Calculated properties

According to DFT (r2SCAN), NiAs-type SnIr has a unit cell volume of 77.64 Å³, a number of atoms in the cell of 4 and a volume per atom of 19.41 Å³.
At the DFT (r2SCAN) level, Mo5NiRh6 (Immm) shows a unit cell volume (Z = 2) of 338.9 Å³.
According to DFT (r2SCAN), TaZr3C2Ge2 (Cmm2) has a unit cell volume (16 atoms) of 324.4 Å³.
According to r2SCAN+rVV10, MgSrS2 (P63mc) has a unit cell volume (8 atoms) of 205.1 Å³ and a volume per atom of 25.64 Å³.
At the MACE-MPA-0 (machine-learned potential) level, Mo3WN4 (P-3m1) shows a unit cell volume of 79.46 Å³ and a number of formula units Z of 1.
According to MACE-MPA-0 (machine-learned potential), PbGe4Si (P3m1) has a unit cell volume of 152.3 Å³ and a number of formula units Z of 1.
According to DFT (r2SCAN), In3PtNa4O8 (C2/m) has a unit cell volume of 392.3 Å³ and a number of atoms in the cell of 32.
At the DFT-PBEsol level, CuRu4Nb3 (I4/mmm) shows a unit cell volume of 236.0 Å³ and a number of formula units Z of 2.
According to DFT (r2SCAN), MoP3 (Pnma) has a unit cell volume (16 atoms) of 258.4 Å³ and a volume per atom of 16.15 Å³.
According to DFT-PBE, In2CO (R3m) has a unit cell volume (hexagonal axes) of 205.5 Å³, a number of atoms in the cell of 12 and a volume per atom of 17.13 Å³.
According to DFT (r2SCAN), Hf4CN2 (I-4m2) has a unit cell volume of 189.8 Å³, a number of atoms in the cell of 14 and a volume per atom of 13.56 Å³.
At the optB88-vdW level, TiZr2Mg3N6 (C2/m) shows a unit cell volume (Z = 2) of 267.5 Å³.
According to DFT (r2SCAN), Ga2Sr (P6/mmm) has a unit cell volume of 76.89 Å³, a number of formula units Z of 1 and a volume per atom of 25.63 Å³.
At the DFT-PBEsol level, Hg7S5SeTe (R3m) shows a unit cell volume (hexagonal axes, Z = 3) of 1143 Å³ and a volume per atom of 27.21 Å³.
According to DFT (r2SCAN), Ti6Rb2O13 (C2/m) has a unit cell volume of 1300 Å³ and a number of formula units Z of 4.
According to r2SCAN+rVV10, GeSc2Te4 (R-3m) has a unit cell volume (hexagonal axes, Z = 3) of 610.8 Å³.
According to HSE03, ScTiRh (P-62m) has a unit cell volume of 161.9 Å³, a number of atoms in the cell of 9 and a volume per atom of 17.99 Å³.
According to hybrid DFT (HSE06), ordered Cd0.2Zn0.8Se0.8Te0.2 (Imm2) has a unit cell volume of 507.1 Å³, a number of atoms in the cell of 20 and a volume per atom of 25.36 Å³.
At the r2SCAN+rVV10 level, Au3Ni3Te8 (R-3m) shows a unit cell volume (hexagonal axes, Z = 3) of 1036 Å³.
According to r2SCAN+D3(BJ), CS2 (Pnma) has a unit cell volume (12 atoms) of 311.5 Å³ and a volume per atom of 25.96 Å³.
According to CHGNet 0.3.0+D3(BJ) (machine-learned potential), Cd2SeTe (R3m) has a unit cell volume (hexagonal axes) of 377.2 Å³ and a number of formula units Z of 3.
At the MACE-MPA-0 (machine-learned potential) level, TaLaN2O (Fmmm) shows a unit cell volume (40 atoms) of 533.1 Å³ and a volume per atom of 13.33 Å³.
At the DFT (r2SCAN) level, KHCO3 (P1) shows a unit cell volume of 79.62 Å³ and a number of formula units Z of 1.
According to DFT (r2SCAN), WHf2B2 (P4/mbm) has a unit cell volume (Z = 2) of 133.3 Å³.
At the hybrid DFT (HSE06) level, BiHf4Zn4Sb3 (I4mm) shows a unit cell volume (Z = 2) of 516.3 Å³.
According to PET-OMat-S (machine-learned potential), B2 WMo has a unit cell volume of 31.95 Å³ and a number of formula units Z of 1.
At the DFT-PBE level, In3PAsSb (P3m1) shows a unit cell volume of 184.5 Å³, a number of atoms in the cell of 6 and a volume per atom of 30.75 Å³.
At the DFT (LDA) level, ordered Sn0.25Si0.75 (Pm) shows a unit cell volume of 270.2 Å³ and a number of atoms in the cell of 12.
At the r2SCAN+U level, Cu15Mg8CoO32 (C2/m) shows a unit cell volume of 1244 Å³, a number of formula units Z of 2 and a volume per atom of 11.11 Å³.
At the DFT-PBEsol level, Hg2GePbBi4 (I-4) shows a unit cell volume of 588.1 Å³ and a number of atoms in the cell of 16.
At the GAM level, CuNa2RbO2 (I4/mmm) (remark: doubtful: it relaxed to a cell whose proportions differ from the given one's by over 8%) shows a unit cell volume of 221.2 Å³, a number of atoms in the cell of 12 and a volume per atom of 18.43 Å³.
At the DFT (r2SCAN) level, ordered Zr0.5Ti0.5NbSi4 (C222) shows a unit cell volume of 357.3 Å³, a number of atoms in the cell of 24 and a volume per atom of 14.89 Å³.